Task: estimate the DFT (r2SCAN) result for V2AlZn2 (space group P1).
Answer: cell volume (5 atoms) 69.71 Å³